Y₅AgTe₄ in I4/m, no. 87 | r2SCAN+rVV10 | states at the Fermi level: 0.33 per eV per atom
Zr2IrAs in P21/m | r²SCAN | states at the Fermi level: 0.57 per eV per atom
ScCoSi₂ in Immm, no. 71 | r²SCAN | states at the Fermi level: 0.36 per eV per atom
CsH₂Te in Cmcm, no. 63 | r2SCAN+rVV10 | states at the Fermi level: 0.088 per eV per atom
AgGa₃Al₂ in C2/m, no. 12 | r²SCAN | states at the Fermi level: 0.35 per eV per atom
BaCuSb in P6₃/mmc, no. 194 | r2SCAN+rVV10 | states at the Fermi level: 0.060 per eV per atom
Fe4RhPt in F-43m | r²SCAN | states at the Fermi level: 0.48 per eV per atom
NiAgSn₆ in R-3, no. 148 | r²SCAN | states at the Fermi level: 0.41 per eV per atom
La₄AgGa₁₂ in Im-3m, no. 229 | r²SCAN | states at the Fermi level: 0.35 per eV per atom
K₂BaYF₈ in I-4m2, no. 119 | r²SCAN | states at the Fermi level: 0.67 per eV per atom
WPt₂ in Cmcm, no. 63 | r²SCAN | states at the Fermi level: 0.38 per eV per atom
BaYCu₁₀ in Pmmm, no. 47 | r²SCAN | states at the Fermi level: 0.46 per eV per atom
NiRuSi₂ in P2₁, no. 4 | r²SCAN | states at the Fermi level: 0.10 per eV per atom
PtAg₃ in C2/m, no. 12 | r²SCAN | states at the Fermi level: 0.32 per eV per atom
Ce₂MgCu₂ in P4/mbm, no. 127 | r²SCAN | states at the Fermi level: 0.97 per eV per atom
LaMg2GeN in Cmcm | r²SCAN | states at the Fermi level: 0.087 per eV per atom
In15SnO24 in C2 | r²SCAN | states at the Fermi level: 0.032 per eV per atom
La4Ni2In5 in P2/m | r²SCAN | states at the Fermi level: 0.72 per eV per atom
Ca₃Ag₅Ga₆ in Immm, no. 71 | r²SCAN | states at the Fermi level: 0.34 per eV per atom
Sr2PtCuP2 in P-6m2 | r²SCAN | states at the Fermi level: 0.25 per eV per atom
Mo₈Fe in I4/mmm, no. 139 | r²SCAN | states at the Fermi level: 0.51 per eV per atom
La₃Pd₇P₄ in C2/m, no. 12 | r²SCAN | states at the Fermi level: 0.31 per eV per atom
Ce₂TaWN₆ in P2₁/c, no. 14 | r²SCAN | states at the Fermi level: 0.37 per eV per atom
Zr₈Sn₄CN₃ in P-3m1, no. 164 | r²SCAN | states at the Fermi level: 0.38 per eV per atom
FeNi9Sn2 in P4/mmm | r²SCAN | states at the Fermi level: 0.43 per eV per atom
MnFeCoSi in F-43m | r²SCAN | states at the Fermi level: 0.65 per eV per atom
Li₁₃Sn₅ in P-3m1, no. 164 | r²SCAN | states at the Fermi level: 0.17 per eV per atom
Y₂NiPdAl₄ in Amm2, no. 38 | r²SCAN | states at the Fermi level: 0.38 per eV per atom
FeCo₅Zn₂B₂ in P4/mbm, no. 127 | r²SCAN | states at the Fermi level: 0.45 per eV per atom
V₃C in Pnma, no. 62 | r²SCAN | states at the Fermi level: 0.80 per eV per atom
Sr₅Mg₂ in C2/c, no. 15 | r²SCAN | states at the Fermi level: 0.81 per eV per atom
Y₆PtCu₂ in Immm, no. 71 | r²SCAN | states at the Fermi level: 0.86 per eV per atom